Calculated properties

TaNb$_{14}$Mo in P4/mmm, No. 123, neutral Mo-on-Nb antisite (site 4 of 5), 32-atom cell
functional: r²SCAN+SOC
density of states within about 0.4 eV of the Fermi level: 1.259 states/eV per atom

YSc$_4$Ga$_5$ in P4/mmm, No. 123
functional: DFT-r2SCAN
states at the Fermi level per eV per atom of its element (Y 4d): 0.53
states at the Fermi level per eV per atom of its element (Sc 3d): 0.56
states at the Fermi level per eV per atom of its element (Ga 4s): 0.050
states at the Fermi level per eV per atom of its element (Ga 4p): 0.16

La$_2$Pd$_4$GaAl$_3$ in P-4m2, No. 115, -2.4% uniaxial strain along [001]
functional: MS-PBEl
remark: doubtful
energy relative to the unstrained cell: 1.695 meV/atom

Cd$_2$HgS$_2$Te in Cm, No. 8, at 1 GPa
functional: DFT-HSE06
lattice constant a: 14.28 Å
lattice constant b: 4.304 Å
lattice constant c: 6.062 Å
density: 6.074 g/cm³
mean distance to the nearest neighbour: 2.585 Å
shortest distance from Hg to its first shell of neighbours: 2.566 Å

Mo(PO$_4$)$_2$ in P-3m1, No. 164
functional: r²SCAN+rVV10
nearest neighbours (P–O): 1.46 Å
nearest neighbours (Mo–O): 1.88 Å

Mn$_3$Ir in P6$_3$/mmc, No. 194
functional: DFT-r2SCAN
mean Bader basin volume (Mn): 11.7 Å³
mean Bader basin volume (Ir): 21.3 Å³

Zn$_2$Pb$_3$S$_3$Se$_2$ in R-3m, No. 166
functional: PET-MAD-S 1.6 (machine-learned potential)
lowest optical phonon at the zone centre (negative if imaginary): -26.37 cm⁻¹

C$_{48}$H$_{20}$Cl$_4$ in P-1, No. 2
functional: r²SCAN+rVV10 shifted to the HSE06 gap
onset of direct absorption at 1 per μm: 2.76 eV
theoretical onset above band gap: 0.09 eV
onset of direct absorption at 10 per μm: 2.76 eV
direct absorption at 589 nm: 0.00 per μm
efficiency of an ideal solar cell 0.5 μm thick by direct absorption: 6.0 %

Mg$_3$Au$_4$In$_7$ in C2/m, No. 12
functional: DFT-r2SCAN
interband ε2 (0.5 eV): 151
interband ε2 (0.75 eV): 89
interband ε2 (1 eV): 59
interband ε2 (1.25 eV): 47
interband ε2 (1.5 eV): 39
interband ε2 (2 eV): 22

AuRu(PO4)2 in P-1
functional: r²SCAN and HSE06
static permittivity: 9.0

RhZn$_2$Al$_6$ in P-62m, No. 189
functional: DFT-r2SCAN
states at the Fermi level per eV per atom of its element (Rh 4d): 0.35
states at the Fermi level per eV per atom of its element (Zn 3d): 0.012
states at the Fermi level per eV per atom of its element (Al 3p): 0.25

NaK$_2$AgO$_2$ in I4/mmm, No. 139
functional: DFT-HSE06
energy of formation: -0.90 eV per atom